DFT results

ordered LaIn0.5Al1.5 [Fmmm, orthorhombic] by r2SCAN → K0 62 GPa
Pr5Si3 [I4/mcm] by r2SCAN → K0 59 GPa
V6SiC4 [Cmcm, orthorhombic] by r2SCAN → K0 253 GPa
InZnHfSc [P4mm, tetragonal] by r2SCAN → K0 94 GPa
Zn2AgTe3 [Cc, monoclinic] by r2SCAN+rVV10 → K0 51 GPa
NbVC2 [Pmm2, orthorhombic] by PBEsol → K0 286 GPa
FeGaIrO6 [P-31c] by r2SCAN+U → K0 191 GPa
W2Ti7C6Sb2 [C2/m, monoclinic] by PBEsol → K0 172 GPa
MgBi2S4 [C2/m, monoclinic] by r2SCAN → K0 33 GPa
ordered Hf0.5Ti1.5P [I4mm, tetragonal] by PET-OMAD-S (machine-learned potential) → K0 151 GPa
CaNbB4 [P6/mmm] by PET-OMat-S (machine-learned potential) → K0 176 GPa
InYTe2 [R-3m, rhombohedral] by r2SCAN+rVV10 → K0 34 GPa